compound, symmetry, system, functional, frequency below which heat is carried (50%) [cm-1], frequency below which heat is carried (90%) [cm-1]
yttrium oxyorthogermanate (Y₂GeO₅), Pnma, evaluated at temperature T = 600 K, r2SCAN, 59, 178
La2NTeF, I-4m2, at 600 K, r2SCAN, 57, 322
LiSrFeF₆, P2₁/c, evaluated at temperature T = 300 K, r²SCAN+U, 45, 114
Cu2MgSiSe4, I-42m, at 300 K, r2SCAN, 30, 81
CoCr₂Se₄, C2/m, evaluated at temperature T = 600 K, r2SCAN, 58, 135
La2CoPtO6, P21/c, at 300 K, r²SCAN+U, 53, 150
Ca₅As₄P₄, C2/m, evaluated at temperature T = 600 K, r2SCAN, 59, 146
NdCrOSe₂, C2/m, evaluated at temperature T = 300 K, r2SCAN, 68, 146
antiperovskite Sr₃BiN, -, evaluated at temperature T = 600 K, r²SCAN+rVV10, 65, 293
OsSbSe, P2₁/c, evaluated at temperature T = 600 K, r2SCAN, 71, 137
NaYGeO₄, Pnma, evaluated at temperature T = 600 K, r2SCAN, 64, 172
BaSrMnO₄, I4mm, evaluated at temperature T = 300 K, r²SCAN+U, 66, 275
NiFeSe₄, P2₁/c, evaluated at temperature T = 300 K, r2SCAN, 91, 161
cubic spinel cadmium chromite, -, evaluated at temperature T = 300 K, r²SCAN+U, 77, 275
Ca4P2Te, I-42d, at 600 K, r²SCAN+rVV10, 51, 188
InRuO₄, P2₁/c, evaluated at temperature T = 600 K, r2SCAN, 71, 215